HSE06 predicts that KAgBeBr$_{4}$ (space group P2$_{1}$/m, no. 11) has a calculated lowest direct bandgap of 4.47 eV and a calculated E$_{g}$^SOC of 4.38 eV.